DFT results

| compound | space group | system | theory | remark | formation energy from the elements [eV atom⁻¹] | experimental value |
|---|---|---|---|---|---|---|
| Sc12Pt6In | Im-3 | - | DFT-r2SCAN | - | -0.89 | - |
| Y6Ag2Ge | P-62m | - | DFT-r2SCAN | - | -0.35 | - |
| Sr2CdSe3 | Immm | - | DFT (LDA) | - | -1.51 | - |
| Hf4RhPd | P4/mmm | - | DFT-HSE06 | - | -0.64 | - |
| BaSnN2 | I-42d | - | DFT-r2SCAN | - | -0.44 | - |
| Sr3Mg2Al4 | C2/m | - | DFT-HSE06 | doubtful: it includes the strain energy of another functional's geometry | -0.15 | - |
| Y3RuRh2 | P4/mmm | - | DFT-r2SCAN | - | -0.70 | - |
| Zr2CuSi | Pnma | - | DFT-r2SCAN | - | -0.61 | - |
| TiCu2Al | P4/mmm | - | DFT (LDA) | - | -0.20 | - |
| ZrSnO3 | R-3 | - | DFT-r2SCAN | - | -2.68 | - |
| Ca2Pt4CuSb3 | P-4m2 | - | DFT-r2SCAN | - | -0.74 | - |
| Ra2CeAg5S6 | C2/m | - | DFT-r2SCAN | - | -1.22 | - |
| Ac3FeO6 | Cmc2_1 | - | r2SCAN+U | - | -3.25 | - |
| WPd3Pt12 | P4/mmm | - | DFT-r2SCAN | - | -0.11 | - |
| α-WB | I41/amd | - | DFT-PBE | - | -0.37 | formation enthalpy -66.1 kJ/mol (tetragonal, 298 K) |
| Hf3Zr3FeSn2 | P-62m | - | DFT-r2SCAN | - | -0.32 | - |
| Mg2PdAl3 | P63/mmc | - | DFT-r2SCAN | - | -0.41 | - |
| Zr2TiAuN | P4/mmm | - | DFT-r2SCAN | - | -1.11 | - |
| KSr2PuO5 | Immm | - | DFT-r2SCAN | - | -2.87 | - |
| Rb2AcPuO6 | Fm-3m | - | DFT-r2SCAN | - | -2.68 | - |
| Ag16BiGa7B8O32 | I-4 | - | r2SCANh | - | -1.44 | - |
| RbLaSnS4 | P2_1/m | - | r2SCAN+rVV10 | - | -1.49 | - |
| MgSi0.875Ge0.125N2 | Pna2_1 | disordered solid solution | DFT-r2SCAN | - | -1.29 | - |
| Ta2GaC | R-3m | - | DFT-r2SCAN | - | -0.47 | - |